Simulation summary

At the N12 level, La4AlIn3O4 [No. 107] shows a volume of the unit cell (24 atoms) of 546.2 Å³ and a volume per atom of 22.76 Å³.
According to LDA, AlTa11N12 [No. 155] has a cell volume V (hexagonal axes) of 743.8 Å³ and a number of atoms in the cell of 72.
At the GGA-PBEsol level, WGeSi [No. 8] shows a volume of the unit cell of 340.1 Å³ and a number of atoms in the cell of 24.
At the r²SCAN level, CoPdZn2N [No. 123] shows a unit cell volume of 60.46 Å³, a number of atoms in the cell of 5 and a volume per atom of 12.09 Å³.
According to r²SCAN, AcGeBO5 [No. 152] has a conventional cell volume of 307.9 Å³, a number of atoms in the cell of 24 and a volume per atom of 12.83 Å³.
At the vdW-DF level, TaAgCu4 [No. 216] shows a volume of the conventional unit cell of 340.2 Å³, a number of formula units Z of 4 and a volume per atom of 14.18 Å³.
At the GGA-PBEsol level, cubic Laves phase PrPt2 shows a volume of the conventional unit cell (Z = 8) of 460.1 Å³.
According to r²SCAN, Lu2V3O8 [No. 12] has a conventional cell volume (Z = 2) of 302.2 Å³ and a volume per atom of 11.62 Å³.